Simulation summary

1. Ge1 Mg2 P4 Sn1 in I-4: r²SCAN electronic dielectric constant 8.27, ε0 − ε∞ 2.42, index of refraction (n) 2.88, double refraction 0.108, normal-incidence reflectivity from ε∞ 0.234, electronic contribution to the polarizability 31.8 Å³ per formula unit
2. vanadium(III) oxyfluoride in P21: r²SCAN+U and HSE06 electronic dielectric constant 4.12, ε0 − ε∞ 7.88, index of refraction (n) 2.03, double refraction 0.162, normal-incidence reflectivity from ε∞ 0.115, electronic contribution to the polarizability 4.01 Å³ per formula unit
3. tantalum dioxide bromide in P6/mmm: r²SCAN electronic dielectric constant 3.37, lowest optical phonon frequency at Γ 21 1/cm, ω_max(Γ) with LO–TO splitting 931 1/cm, mean polar phonon frequency 101 1/cm
4. C8H4O4Sn in C2: HSE electronic dielectric constant 3.25, index of refraction (n) 1.80, double refraction 0.221, normal-incidence reflectivity from ε∞ 0.082, electronic contribution to the polarizability 19.2 Å³ per formula unit